Task: estimate the r2SCAN0 result for monoclinic BeZn3Se4 (Pm, no. 6) (+1.6% biaxial strain parallel to (010)).
Answer: theoretical minimum vertical band gap 3.713 eV

Q: What does HSE06+D3 give for rhombohedral Sr2TeI2 (R-3m, no. 166)?
A: The theoretical minimum vertical band gap is 4.168 eV, the isotropic shear modulus μ (Hill approximation) is 7.16 GPa, the VRH Young's modulus is 18.12 GPa, the stiffness matrix element C11 is 34.44 GPa, the stiffness matrix element C12 is 8.97 GPa and the stiffness matrix element C13 is 6.47 GPa.

Q: What does LAK give for trigonal Si5Sn (P3m1, no. 156)?
A: The theoretical minimum vertical band gap is 0.908 eV.

Task: estimate the r2SCAN+D3(BJ)-ATM result for Ga5As4Sb (Imm2).
Answer: theoretical minimum vertical band gap 0.598 eV